Calculated properties

1. intermetallic Mg<sub>2</sub>TlAl (Fm-3m): DFT (r2SCAN) unit cell volume (16 atoms) 347.4 Å³
2. tellurium (Te) (P3<sub>1</sub>21): DFT (PBEsol) (remark: doubtful: it relaxed to a cell whose proportions differ from the given one's by over 8%) unit cell volume 96.10 Å³, number of atoms in the cell 3
3. Hf<sub>5</sub>CB<sub>4</sub> (R-3m): DFT (PBEsol) unit cell volume (hexagonal axes, Z = 3) 402.8 Å³, volume per atom 13.43 Å³
4. Ca2Ir2Ni (Immm): DFT-LDA unit cell volume (Z = 2) 186.2 Å³
5. CsAuS2 (P4/mbm): PET-MAD-S 1.6 (machine-learned potential) unit cell volume (8 atoms) 236.0 Å³
6. K2Pt3S4 (Fmmm): hybrid DFT (HSE06) unit cell volume 881.3 Å³, number of atoms in the cell 36
7. magnesium silicide (Mg<sub>5</sub>Si) (Cmcm): DFT (r2SCAN) unit cell volume (72 atoms) 1586 Å³, volume per atom 22.03 Å³
8. zinc-blende aluminium arsenide (F-43m): DFT (r2SCAN) unit cell volume 183.6 Å³, number of formula units Z 4, volume per atom 22.95 Å³